Calculated properties

* CaYPd5Si2 [P4/mmm]: DFT-r2SCAN product of resistivity and electron mean free path along the least favourable axis 16.7 ×10⁻¹⁶ Ω m²
* SrPdSi [P2₁3, No. 198], (110) face: DFT-r2SCAN γ_surf 1.1 J m-2
* LiPr₄Ge₄ [Pnma, No. 62]: DFT-r2SCAN ΔEf -0.9 eV/atom
* Y₈P₃S₄ [R3̄m, No. 166]: DFT-r2SCAN ΔEf -2.0 eV/atom
* Cd₅OS₄ [I4̄m2, No. 119]: DFT-r2SCAN NLO coefficient d_powder 2.20 pm/V, largest nonlinear optical coefficient d with fundamental and second harmonic polarised in the same direction 3.01 pm/V, Miller's rule coefficient Δ 0.021 pm/V
* CdInSbTe [R3m, No. 160], Hᵢ defect: r2SCAN+rVV10 with HSE06 band edges donor level (1+/0) above Ev 0.81 eV, donor level (1+/0) below Ec 0.00 eV
* CaGe4O9 [C2], +1% biaxial strain in the (010) plane: PBE0-1/3 theoretical smallest valence-to-conduction band gap at the same k-point 6.702 eV
* β-InSe [P63/mmc]: r2SCAN+rVV10 rigidity modulus 15.1 GPa, E-modulus 38.3 GPa, Poisson's ratio (μ) 0.27, ρ_calc 5.44 g/cm³, incompressibility K 25.8 GPa, universal elastic anisotropy index 1.4; vs experimental value: density = 5.55 g/cm³ (hexagonal); InSe (phase not stated): bulk modulus = 24 GPa
* Cd₁₁In(CN₂)₁₂ [C2/m, No. 12]: B3LYP ρ_calc 4.56 g/cm³, formation energy ΔEcp relative to the most competing phases 109 meV/atom
* Hg₂CaGe [Fm3̄m, No. 225]: DFT-PBEsol (remark: without LO-TO splitting) highest Γ-point phonon frequency 170 cm⁻¹
* Pd4Ag5 [C2/m], Cu substituting for Pd (next to 8 Ag and 4 Pd), 1 in 16: DFT-r2SCAN unit cell dimension a 8.874 Å, length of lattice vector b 4.026 Å, c-axis lattice parameter 8.470 Å, mean dopant–neighbour distance over the 12 closest atoms 2.799 Å, relative change in mean atomic volume -0.523 %
* Mg₂CdZnSe₂S₂ [Cm, No. 8]: r2SCAN+D3(BJ)-ATM me* 0.20 m₀